Computed values

| crystal | space group | theory | result |
|---|---|---|---|
| PPtSb | P213 | HSE | conventional cell volume 225.1 Å³; number of formula units Z 4 |
| Na3Sn2ClF6 | R-3c | vdW-DF-cx | volume of the conventional unit cell (hexagonal axes, Z = 6) 1246 Å³ |
| RuSb2Y | P4/nmm | r2SCAN+SOC | volume of the unit cell 184.4 Å³; number of atoms in the cell 8 |
| BiCsSTe | R3m | HSE | conventional cell volume (hexagonal axes) 425.7 Å³; number of atoms in the cell 12 |
| Td-Te2W | - | optB88-vdW | volume of the conventional unit cell (12 atoms) 321.8 Å³ |
| LaNiC2 | Amm2 | DFT-LDA | volume of the unit cell (Z = 2) 105.4 Å³; volume per atom 13.17 Å³ |
| La7Ti8O24 | R32 | r²SCAN | unit-cell volume (hexagonal axes) 1450 Å³; number of atoms in the cell 117 |
| AsAuCu2Se4 | I-42m | HSE | unit cell volume (Z = 2) 364.2 Å³ |
| IrSSb | Pca21 | r²SCAN | unit cell volume (Z = 4) 224.2 Å³ |
| Cl3NaSn | R3c | r2SCAN+rVV10 | volume of the unit cell (hexagonal axes, Z = 6) 849.3 Å³ |
| AgSe2 | Pa-3 | r2SCAN+rVV10 | conventional cell volume (12 atoms) 271.2 Å³; volume per atom 22.60 Å³ |
| B5GaN3Sb3 | P-6m2 | optB88-vdW | unit cell volume (Z = 1) 191.8 Å³ |
| In3VSe4 | I-43m | GGA-PBE | conventional cell volume 464.3 Å³; number of atoms in the cell 16 |
| GeH2O4Sr | I-42d | GGA-PBEsol | conventional cell volume (Z = 4) 359.7 Å³; volume per atom 11.24 Å³ |
| Be2H6Ru | C2/m | r²SCAN | volume of the conventional unit cell 166.1 Å³; number of atoms in the cell 18; volume per atom 9.230 Å³ |
| AuCd | P63/mmc | SevenNet-l3i5 (machine-learned potential) | cell volume V 92.69 Å³; number of atoms in the cell 4; volume per atom 23.17 Å³ |
| N6SiW3 | P21 | r²SCAN | unit-cell volume (20 atoms) 216.0 Å³ |
| Li2YAlO4 | I-42m | DFT-LDA | volume of the unit cell 157.7 Å³; number of atoms in the cell 16 |
| BeHg3S3Te | R3m | r²SCAN | unit-cell volume (hexagonal axes) 594.9 Å³; number of formula units Z 3 |
| Mn2O8P2Zn | C2/c | r2SCAN+U | unit-cell volume (Z = 8) 1206 Å³ |
| CdSe | P63/mmc | PET-OMAD-S (machine-learned potential) | conventional cell volume (Z = 2) 90.62 Å³; volume per atom 22.65 Å³ |
| InNb5Ru6 | P2/m | r²SCAN | cell volume (12 atoms) 190.4 Å³ |
| PtTe4Ti | C2/m | optB88-vdW | cell volume V (12 atoms) 343.2 Å³ |
| orthorhombic B4Fe | - | GGA-PBEsol | cell volume V 70.25 Å³; number of atoms in the cell 10 |
| CaYPd5AsP | P4mm | r²SCAN | volume of the conventional unit cell (Z = 1) 155.8 Å³ |
| C10H20N2O3 | P1 | r2SCAN+rVV10 | volume of the unit cell 577.5 Å³; number of formula units Z 2 |
| In3Nb12Zn | Pmmm | r²SCAN | volume of the conventional unit cell (16 atoms) 292.6 Å³; volume per atom 18.29 Å³ |
| AlGaIn2Se6 | P-6m2 | GGA-PBEsol | unit cell volume 243.3 Å³; number of formula units Z 1 |
| ordered Cd0.5Zn0.5Te | R3m | SevenNet-l3i5+D3(BJ) (machine-learned potential) | unit cell volume (hexagonal axes) 376.6 Å³; number of atoms in the cell 12; volume per atom 31.38 Å³ |
| Co2K2O5 | Aea2 | r2SCAN+U | volume of the conventional unit cell 668.9 Å³; number of formula units Z 4 |
| NbO2F | Imma | GGA-PBEsol | unit cell volume (Z = 4) 242.4 Å³ |
| AlLaO6Y2 | P3m1 | GGA-PBE | unit-cell volume (Z = 1) 133.5 Å³ |